Al2 Ba2 Mg1 (C2/m) by r2SCAN meta-GGA → cell volume V (Z = 4) 678.0 Å³, volume per atom 33.90 Å³